First-principles data

tetragonal Co2CuAl3(101) slab (space group P4/mmm), film thickness 5.4 Å by hybrid DFT (HSE06) (remark: doubtful: the cells may be in different spin or electronic states, so their differences needn't come from the stated change) → N(E) within ~0.2 eV of EF 0.193 states/eV per atom
hexagonal Nb4Au3 (space group P6/mmm) by AM05 (remark: doubtful) → N(E) within ~0.2 eV of EF 0.984 states/eV per atom
trigonal Mn6N (space group P-31m), ε_biax = +0.8% in the (0001) plane by DFT (r2SCAN) → N(E) within ~0.2 eV of EF 1.025 states/eV per atom, E_strained − E_unstrained 2.075 meV atom⁻¹, ⟨σ∥⟩ (tension positive) 4.082 GPa
1T-TiTe2 (space group P-3m1), -0.5% uniaxial strain along [11-20] by HISS → N(E) within ~0.2 eV of EF 0.242 states/eV per atom, Fermi-surface average of vF 4.650 10⁵ m/s